Calculations on hexagonal AlCu5 (P-62m) with PBEsol yield a formation energy per atom of -0.14 eV atom⁻¹. Calculations on tetragonal Pd9TeTi2 (P4/mmm) with r2SCAN yield a formation energy per atom of -0.51 eV atom⁻¹. Calculations on orthorhombic CaGaInO4 (Cmcm) with r2SCAN yield a formation energy per atom of -2.27 eV atom⁻¹. With r²SCAN+rVV10, we obtain for orthorhombic Br3InMg (Pnma) a formation energy per atom of -1.32 eV atom⁻¹. With HSE06, we obtain for rhombohedral PtSr2Zn (R3m) a formation energy per atom of -0.63 eV atom⁻¹. With r2SCAN, we obtain for cubic GaIr2Mg (Fm-3m) a formation energy per atom of -0.51 eV atom⁻¹. With OFR2, we obtain for tetragonal Cu3SbSn2 (P4/mmm) a formation energy per atom of 0.31 eV atom⁻¹. Calculations on tetragonal Ca2HfPt4Si3 (P-4m2) with r2SCAN yield a formation energy per atom of -1.03 eV atom⁻¹. Calculations on alpha-CCuNS with rVV10 yield a formation energy per atom of 0.14 eV atom⁻¹. Calculations on tetragonal Ga2Rh9W (P4/mmm) with r2SCAN yield a formation energy per atom of -0.31 eV atom⁻¹. With PBEsol, we obtain for monoclinic AsPTe4Y6 (P2/m) ((1+1) SL) a formation energy per atom of -1.51 eV atom⁻¹. Calculations on tetragonal AsMnNi6 (P4/mmm) with r2SCAN yield a formation energy per atom of -0.17 eV atom⁻¹. With vdW-DF-cx, we obtain for trigonal InSb2Se3 (P-3m1) a formation energy per atom of -0.30 eV atom⁻¹. Calculations on monoclinic CoF3O2Sn2 (C2/m) with r²SCAN+U+rVV10 yield a formation energy per atom of -1.80 eV atom⁻¹. With PBEsol, we obtain for monoclinic Na2Se4SnZr (P2/m) a formation energy per atom of -1.07 eV atom⁻¹. Calculations on orthorhombic AuLa2 (Cmc21) with r2SCAN yield a formation energy per atom of -0.60 eV atom⁻¹. Calculations on CdSn4Se5 (I4/m) with vdW-DF3-opt1 yield a formation energy per atom of -0.49 eV atom⁻¹. With r²SCAN+rVV10+SOC, we obtain for monoclinic Hf2S4Se2Sn (Cm) a formation energy per atom of -1.31 eV atom⁻¹. Calculations on monoclinic Cl4I2LaY (C2) with HSE06 yield a formation energy per atom of -2.25 eV atom⁻¹. Calculations on orthorhombic ClCsO2 (Cmcm) with r2SCAN yield a formation energy per atom of -0.78 eV atom⁻¹. Calculations on tetragonal Ag2F4Pd (I4/mmm) with r2SCAN yield a formation energy per atom of -1.25 eV atom⁻¹. Calculations on (SF3)(BF4) (P213) with r²SCAN+rVV10 yield a formation energy per atom of -2.37 eV atom⁻¹. In the lab, (SF3)(BF4) (phase not stated) shows a formation enthalpy of -2025 kJ/mol (298 K). Calculations on triclinic Ba4N4V (P-1) with r²SCANh yield a formation energy per atom of -1.04 eV atom⁻¹. With r2SCAN, we obtain for triclinic F6PuRu (P-1) a formation energy per atom of -2.95 eV atom⁻¹.